Calculated properties

Within OFR2, orthorhombic Ti₄Hf₂Ir₄Co₂AlGa₃ in Fmm2 (remark: doubtful: it includes the strain energy of another functional's geometry) is found to have an E_mix (ref. Ti₂HfIr₂CoAl₂ and Ti₂HfIr₂CoGa₂, both P4̄m2) of 1.772 meV/atom.